Computed values

Q: What does r2SCAN+D3(BJ) give for rhombohedral lanthanum sulfide iodide (R-3m)?
A: The unit cell volume (hexagonal axes, Z = 6) is 633.6 Å³.

Task: estimate the PET-OMAD-S (machine-learned potential) result for Ru3Ga2B2 (Cmmm).
Answer: unit-cell volume (Z = 2) 156.7 Å³

Q: What does r²SCAN give for monoclinic In₃S₄ (C2/m)?
A: The unit cell volume is 324.1 Å³ and the number of atoms in the cell is 14.

Task: estimate the PBEsol result for tetragonal magnesium metavanadate (I4/mmm).
Answer: unit cell volume (36 atoms) 994.0 Å³

Task: estimate the r²SCAN result for orthorhombic VMo₃ (Immm).
Answer: unit cell volume 120.0 Å³ and number of formula units Z 2

Task: estimate the PBEsol result for Nb2Se5 (C2/c).
Answer: unit cell volume (Z = 4) 641.8 Å³

Task: estimate the r²SCAN result for WTc2Ge (Fm-3m).
Answer: conventional cell volume (16 atoms) 231.5 Å³

Q: What does PET-OMAD-S (machine-learned potential) give for cubic ZrCu₂Zn (Fm-3m)?
A: The volume of the unit cell (16 atoms) is 229.5 Å³.

Task: estimate the r²SCAN result for trigonal ordered Ge₀.₇₅Si₀.₂₅O₂ (P3₂21).
Answer: volume of the conventional unit cell (36 atoms) 479.5 Å³ and volume per atom 13.32 Å³

Q: What does PBEsol give for AgNiSbCl (R3m)?
A: The conventional cell volume (hexagonal axes, Z = 3) is 232.3 Å³.

Q: What does LDA give for rock-salt germanium monosulfide?
A: The volume of the unit cell is 147.7 Å³, the number of formula units Z is 4 and the volume per atom is 18.47 Å³.

Q: What does PET-OMat-S (machine-learned potential) give for BaMg (Fd-3m)?
A: The cell volume V (Z = 8) is 594.5 Å³.

Q: What does r2SCAN+rVV10 give for Cr3Co4Zn (R-3m)?
A: The unit-cell volume (hexagonal axes, Z = 3) is 268.1 Å³.

Task: estimate the rigid-ion Morse (force field) result for orthorhombic TiSnGe₂O₈ (Immm).
Answer: unit cell volume (Z = 2) 247.0 Å³ and volume per atom 10.29 Å³

Task: estimate the MACE-MPA-0 (machine-learned potential) result for orthorhombic SnGeO₄ (Imm2).
Answer: unit cell volume 535.2 Å³ and number of formula units Z 8

Task: estimate the r²SCAN result for tetragonal ordered Rh₂ZnSn₀.₅Si₀.₅ (P4/mmm).
Answer: cell volume 111.1 Å³ and number of atoms in the cell 8